{"formula": "ordered Hf₀.₇₅Zr₁.₂₅S", "sg": "Cm", "xc": "PET-OMat-S (machine-learned potential)", "atomic volume [Å³ per atom]": 20.0}
{"formula": "La2Mg4FePt", "sg": "Amm2", "xc": "DFT (r2SCAN)", "first-neighbor distance r(Mg–Fe) [Å]": 2.81, "first-neighbor distance r(Mg–Pt) [Å]": 2.81, "first-neighbor distance r(La–Fe) [Å]": 2.86, "first-neighbor distance r(La–Pt) [Å]": 2.96}
{"formula": "FePt₉In₂", "sg": "P4/mmm", "xc": "DFT (r2SCAN)", "C11 [GPa]": 298, "C12 [GPa]": 194, "C13 [GPa]": 192, "C33 [GPa]": 294, "C44 [GPa]": 90.8, "C66 [GPa]": 94.5}
{"formula": "IrSbP", "sg": "P2₁/c", "case": "V(Sb)", "xc": "r2SCAN with HSE06 band edges", "ε(1+/0) − Ev [eV]": 0.24, "Ec − ε(1+/0) [eV]": 1.22, "ε(0/1-) − Ev [eV]": 0.76, "Ec − ε(0/1-) [eV]": 0.70, "ε(1-/2-) − Ev [eV]": 0.99, "Ec − ε(1-/2-) [eV]": 0.47}
{"formula": "NpHBr₆", "sg": "C2/m", "xc": "r2SCAN+rVV10 shifted to the HSE06 gap", "calculated energy difference ΔE (absorption onset minus band gap) [eV]": 0.07, "direct optical absorption coefficient α at λ = 589 nm [per μm]": 4.6, "limiting efficiency of a 0.5-micrometre-thick solar cell based on the direct absorption spectrum [%]": 26.4}
{"formula": "Fm-3m CoSi2(111) on I-42d CuAlSe2(101)", "xc": "r2SCAN+rVV10", "minimum atom–atom distance between film and substrate [Å]": 2.25, "interfacial dipole shift [eV]": 0.50}
{"formula": "BaMoO₃(SeO₃)", "sg": "P2₁/c", "case": "at 300 K", "xc": "DFT (r2SCAN)", "phonon thermal conductivity [W/(m·K)]": 1.0, "phonon thermal conductivity of the isotopically pure crystal [W/(m·K)]": 1.0, "lattice thermal conductivity including grain-boundary scattering (100 nm grains) [W/(m·K)]": 0.95, "lattice thermal diffusivity (D_lat) [mm²/s]": 0.49, "isochoric heat capacity Cv [MJ/(m³ K)]": 2.12, "specific-heat-weighted anharmonic phonon linewidth in percent of frequency": 3.6}
{"formula": "(NH₄)₂Cu₂P₆O₁₈·8H₂O", "sg": "P1̄", "xc": "r2SCAN+rVV10 shifted to the HSE06 gap", "zero-frequency electronic refractive index": 1.51, "ε∞": 2.29, "n(589 nm)": 1.52, "optical birefringence (λ → ∞)": 0.029, "Δn at 589 nm": 0.030, "Abbe coefficient": 93}
{"formula": "amorphous Ga7Te78Se15", "xc": "r2SCAN+rVV10", "remark": "a learned potential made the glass; this method failed its lab check; its conductivities tend to be low", "Allen–Feldman thermal conductivity κAF at T = 600 K [W/(m·K)]": 0.138}
{"formula": "Pt2Au", "sg": "I4/mmm", "xc": "hybrid DFT (HSE06)", "near-Fermi-level density of states (DOS, window half-width ≈ 0.2 eV) [states/eV per atom]": 0.863, "average band velocity magnitude at EF [10⁵ m/s]": 4.968}
{"formula": "C₃HF₆KO₄S₂", "sg": "C2/c", "xc": "r2SCAN+rVV10", "average electron effective mass [m₀]": 2.60}
{"formula": "Mg₄Pt₃", "sg": "R3̄m", "xc": "DFT (r2SCAN)", "width of the hyperbolic region [eV]": 0.00, "mean imaginary part of the interband dielectric function from 800 to 2500 nm": 43}